Simulation summary

SrAl2SiO3N2 (P212121), at 300 K by r2SCAN => frequency ω at which the normalized cumulative κL reaches 50% 72 cm^-1, frequency ω at which the normalized cumulative κL reaches 90% 491 cm^-1
AlIrSc2 (P4/mmm) by HSE06 => calculated band-gap energy 0.00 eV
VCaRbS4 (P21/m) by r²SCAN+rVV10 shifted to the HSE06 gap => RI at 589 nm (close to the ab-plane normal) 2.48, index of refraction at 589 nm along a principal axis tilted 5° from a 2.61, index of refraction along b at a wavelength of 589 nm 2.64
PbFCl-type TbOCl by r2SCAN (remark: 4f levels left out) => pressure derivative of the band gap -58.0 meV/GPa, calculated band gap volume deformation potential 4.63 eV, calculated derivative of the smallest direct gap with respect to ln V 4.63 eV, B 79.8 GPa
Mg2CdZnSe4 (P-4m2), +2% biaxial strain in the (110) plane by LDA => calculated min. direct gap 1.237 eV
BaRu4Sn6 (I-42m) by r2SCAN => calculated electronic band gap Eg with SOC included 0.00 eV
SrMg2Sb2 (10-11) (P-3m1) with a BaGeO3 (001) (P212121) overlayer by r²SCAN+rVV10 with HSE06 band edges => valence band discontinuity ΔEv (positive if higher in BaGeO3) -4.54 eV, conduction band discontinuity ΔEc (positive if higher in BaGeO3) -0.33 eV
MoSi2 (001) (I4/mmm)/MoTe2 (0001) (P63/mmc) by r²SCAN+rVV10 (remark: this method failed a lab check: work of separation) => ideal work of separation 0.811 J m⁻²